According to r2SCAN, Ba3CaSn2 (Ibam) has a highest phonon frequency of 193 cm-1, a mean phonon frequency of 86 cm-1, a Debye temperature of the mean phonon frequency of 164 K, a widest phonon gap of 0 cm-1, a zero point energy of 15.9 meV/atom and an isochoric specific heat at 298 K of 0.213 J/(g K). According to r2SCAN, cubic Zn3MnSe4 (#215) has a highest phonon frequency of 248 cm-1, a highest longitudinal phonon frequency at gamma of 246 cm-1, a mean phonon frequency of 152 cm-1, a Debye temperature of the mean phonon frequency of 292 K, a widest phonon gap of 0 cm-1 and a zero point energy of 28.3 meV/atom. According to r2SCAN, tetragonal La2InGe2 (#127) has a highest phonon frequency of 217 cm-1, a mean phonon frequency of 108 cm-1, a Debye temperature of the mean phonon frequency of 208 K, a widest phonon gap of 35 cm-1, a zero point energy of 20.2 meV/atom and an isochoric specific heat at 298 K of 0.226 J/(g K). At the r2SCAN level, Tm3Au3Sb4 (I-43d) shows a highest phonon frequency of 180 cm-1, a mean phonon frequency of 102 cm-1, a Debye temperature of the mean phonon frequency of 195 K, a widest phonon gap of 0 cm-1, a zero point energy of 18.9 meV/atom and an isochoric specific heat at 298 K of 0.154 J/(g K).